DFT results

HfMo (space group Cmm2) | r2SCAN | cell volume V (Z = 6): 221.5 Å³
NdCrTeO6 (space group P-31c) | r²SCAN+U | unit cell volume (Z = 2): 234.9 Å³
NaCoGaF6 (space group P-31c) | r²SCAN+U | unit-cell volume (Z = 2): 225.4 Å³ | volume per atom: 12.52 Å³
InGaAsP (space group P1) | r2SCAN | cell volume: 609.0 Å³ | number of formula units Z: 6 | volume per atom: 25.38 Å³
HfTaWMo (space group Pm) | PBEsol | unit cell volume: 68.37 Å³ | number of atoms in the cell: 4
ZrNbMoS5 (space group P3) | r²SCAN+rVV10 | unit cell volume (48 atoms): 924.5 Å³ | volume per atom: 19.26 Å³
ZrNiAgSi2 (space group I-4m2) | r²SCAN+rVV10 | volume of the unit cell (10 atoms): 150.7 Å³
La2Cu4GaSi3 (space group P-4m2) | r2SCAN | cell volume (10 atoms): 172.9 Å³ | volume per atom: 17.29 Å³
Lu3InO6 (space group R-3) | r2SCAN | unit cell volume (hexagonal axes): 824.4 Å³ | number of formula units Z: 6
MoCoB (space group Pnma) | LAK | cell volume V (12 atoms): 124.6 Å³ | volume per atom: 10.39 Å³
Zn3SeTe2 (space group P3m1) | PBEsol+D3 | unit-cell volume: 157.4 Å³ | number of atoms in the cell: 6 | volume per atom: 26.23 Å³
Zr10V3Ge (space group P6_3/mmc) | PBE | volume of the conventional unit cell (28 atoms): 583.8 Å³
Ba2MnFeO5 (space group Cc) | r2SCAN | volume of the conventional unit cell: 512.6 Å³ | number of formula units Z: 4
MgZnSn2O6 (space group R3) | rigid-ion Morse (force field) | unit cell volume (hexagonal axes): 340.1 Å³ | number of formula units Z: 3
RbTlS (space group C2/m) | PBEsol | conventional cell volume (Z = 4): 412.2 Å³
Ni2Ge (space group P6_3/mmc) | r²SCAN+rVV10 | cell volume: 68.34 Å³ | number of formula units Z: 2 | volume per atom: 11.39 Å³
RaPt2 (space group Fd-3m) | r2SCAN | volume of the conventional unit cell: 534.7 Å³ | number of atoms in the cell: 24
Na2Be4(B2O5)(BO3)2 (space group P1) | PBE+D3 | volume of the unit cell (168 atoms): 1616 Å³
Hf3Zr3FeBi2 (space group P-62m) | PBEsol | volume of the unit cell: 190.2 Å³ | number of formula units Z: 1
HfPd2Ni (space group I4/mmm) | r2SCAN | cell volume: 119.4 Å³ | number of atoms in the cell: 8 | volume per atom: 14.93 Å³
BeZn2STeSe (space group C2) | r2SCAN | unit cell volume (Z = 4): 516.6 Å³
Y4O4I3Br (space group Cm) | rVV10 | unit cell volume: 561.1 Å³ | number of formula units Z: 2
Fe4NiZnB4 (space group Pmm2) | r2SCAN | conventional cell volume: 88.90 Å³ | number of atoms in the cell: 10 | volume per atom: 8.890 Å³
TaHfSi (space group Fmmm) | HSE06 | unit cell volume (Z = 8): 410.6 Å³
ZrMo3S8 (space group Imm2) | r²SCAN+D3(BJ) | volume of the conventional unit cell (Z = 2): 451.1 Å³ | volume per atom: 18.80 Å³
CaGeF6 (space group R-3) | PBEsol | unit cell volume (hexagonal axes, Z = 3): 364.9 Å³
D019 Ti3In | HISS | unit cell volume: 141.4 Å³ | number of atoms in the cell: 8 | volume per atom: 17.68 Å³
K3Na2Se4I (space group R-3m) | r²SCAN+rVV10 | volume of the conventional unit cell (hexagonal axes, 60 atoms): 1939 Å³
Ti2ZnGa3 (space group P2/m) | HSE06 | unit cell volume: 91.74 Å³ | number of formula units Z: 1 | volume per atom: 15.29 Å³
Co2Ag2AlAs (space group P3m1) | SevenNet-l3i5 (machine-learned potential) | volume of the unit cell: 93.35 Å³ | number of formula units Z: 1 | volume per atom: 15.56 Å³
InGa2AlO6 (space group Pna2_1) | r2SCAN | conventional cell volume: 433.2 Å³ | number of atoms in the cell: 40
Sc2InN3 (space group P-3m1) | AM05 | cell volume (Z = 1): 69.77 Å³